DFT results

chalcopyrite ZnGeAs2
functional: OFR2
conventional cell volume: 354.4 Å³
number of formula units Z: 4
volume per atom: 22.15 Å³

orthorhombic Mg2Pd5Zn3 (Pmmm, #47)
functional: PBEsol
unit cell volume: 143.7 Å³
number of formula units Z: 1

tetragonal CuSnO2 (P4/nmm, #129)
functional: PBE
cell volume V (Z = 2): 136.5 Å³
volume per atom: 17.06 Å³

triclinic Cd2SiGeP3Bi (P1, #1)
functional: PBEsol
unit cell volume: 191.8 Å³
number of formula units Z: 1

orthorhombic CdGeAsP (I2_12_12_1, #24)
functional: r²SCAN
unit cell volume: 381.0 Å³
number of atoms in the cell: 16

trigonal Al3PAsSb (P3m1, #156)
functional: PBE
unit cell volume (6 atoms): 148.1 Å³

tetragonal ordered MgHf0.5Zr0.5Cu2 (P4/mmm, #123)
functional: r²SCAN
cell volume: 126.5 Å³
number of atoms in the cell: 8

Li2MgSn (F-43m)
functional: sX-LDA
cell volume V (Z = 4): 296.0 Å³

rhombohedral GeAs (R-3m, #166)
functional: r2SCAN+rVV10
unit cell volume (hexagonal axes): 288.7 Å³
number of formula units Z: 6

tetragonal Zn2TeS (P-4m2, #115)
functional: r2SCAN+rVV10
unit-cell volume: 94.00 Å³
number of formula units Z: 1

tetragonal HfSe2 (I-42d, #122)
functional: r²SCAN
unit cell volume (12 atoms): 402.5 Å³

rhombohedral UV30C30H (R-3, #148)
functional: r²SCAN
cell volume (hexagonal axes, Z = 3): 1698 Å³

Zr2Nb5 (I4/mmm)
functional: SevenNet-0 (machine-learned potential)
unit cell volume (14 atoms): 277.9 Å³

CaCo2Sn7 (I4/mmm)
functional: MACE-MPA-0 (machine-learned potential)
conventional cell volume: 450.1 Å³
number of atoms in the cell: 20

hexagonal Zr3VC2N2 (P-6m2, #187)
functional: r2SCAN-L
conventional cell volume: 92.03 Å³
number of formula units Z: 1

rhombohedral TiGaH6 (R-3m, #166)
functional: SevenNet-0 (machine-learned potential)
volume of the unit cell (hexagonal axes, 24 atoms): 140.7 Å³
volume per atom: 5.863 Å³